With r²SCAN, we obtain for Ga8In4AsPSb10 [Cm] a unit cell volume of 1425 Å³ and a number of atoms in the cell of 48. With GGA-PBE, we obtain for PbSi2Ge3 [No. 119] a unit cell volume (Z = 2) of 302.8 Å³. With GGA-PBE, we obtain for GeSi3C4 [Cm] a unit cell volume of 182.0 Å³ and a number of formula units Z of 2. Calculations on Pb4SnGeBr12 [C2/m] with r2SCAN+rVV10 yield a unit cell volume of 1218 Å³ and a number of formula units Z of 2. Calculations on Sn2Ge2SeS2Te [P1] with GGA-PBEsol yield a unit cell volume of 387.5 Å³ and a number of atoms in the cell of 16. Calculations on cotunnite-type SrH2 [Pnma] with WC yield a unit cell volume of 171.2 Å³ and a number of formula units Z of 4. Calculations on Be2AgNaF6 [No. 15] with r²SCAN yield a unit cell volume (Z = 4) of 465.6 Å³. Calculations on RuW3 [No. 223] with HSEsol+SOC yield a unit cell volume of 120.6 Å³ and a number of atoms in the cell of 8.